DFT results

formula & symmetry & case & theory & result \\
\hline
ZrPt$_2$Se$_4$Te$_2$ & Cm & freestanding sheet, thickness of 2 layers & r2SCAN+D3(BJ) & cleaving energy 0.44 J/m2 \\
Li$_2$SnS$_3$ & C2/c & mobile electrons & r2SCAN with spin–orbit coupling & thermopower at 600 K for a doping level of 1e+18 cm⁻³ -643 uV/K; thermopower at 600 K for a doping level of 1e+19 cm⁻³ -446 uV/K; thermopower at 600 K for a doping level of 1e+20 cm⁻³ -257 uV/K; thermopower at 600 K for a doping level of 1e+21 cm⁻³ -99 uV/K \\
RbKAgH$_3$ & P2$_1$/m & - & r2SCAN with spin–orbit coupling & r2SCAN+SOC band gap 2.61 eV \\
Nd2MgRuO6 & P21/c & - & r²SCAN & Curie temperature (Tc) without the contribution of 4f moments 35 K; molecular-field ordering temperature without the contribution of the 4f moments 45 K; Weiss temperature neglecting the 4f magnetic moments 45 K; magnon bandwidth W 16 meV; D$_{sw}$ 57 meV Å²; micromagnetic exchange stiffness 0.38 pJ/m \\
Mo6AlSi & Pm-3 & - & r²SCAN & V$_{zz}$(Mo) 7.94 ×10²¹ V/m²; quadrupole asymmetry parameter for molybdenum 0.46; modulus of the molybdenum nuclear quadrupole coupling e²Qq/h 4.22 MHz; highest NQR transition frequency for Mo 1.22 MHz; V$_{zz}$(Al) 0.00 ×10²¹ V/m²; V$_{zz}$(Si) 0.00 ×10²¹ V/m² \\
TaPd6Te & P4/mmm & - & r²SCAN & Im ε$_{inter}$ at ħω = 0.5 eV 55; Im ε$_{inter}$ at ħω = 0.75 eV 23; Im ε$_{inter}$ at ħω = 1 eV 18; Im ε$_{inter}$ at ħω = 1.25 eV 22; Im ε$_{inter}$ at ħω = 1.5 eV 28; Im ε$_{inter}$ at ħω = 2 eV 27 \\
VWRh$_6$ & P4/mmm & - & r²SCAN & occupation n_3d per V atom 3.7; centre of gravity of the occupied V 3d states with respect to the Fermi energy -2.57 eV; occupation n_5d per W atom 4.7; centre of gravity of the occupied W 5d states with respect to the Fermi energy -3.78 eV; occupation n_4d per Rh atom 8.2; centre of gravity of the occupied Rh 4d states with respect to the Fermi energy -3.38 eV \\
FeVO3 & P21/c & - & r2SCAN+U & single-crystal elastic constant C44 82.6 GPa; single-crystal elastic constant C55 40.8 GPa; single-crystal elastic constant C66 51.4 GPa; single-crystal elastic constant C15 31.5 GPa; single-crystal elastic constant C25 5.5 GPa; single-crystal elastic constant C35 -4.3 GPa \\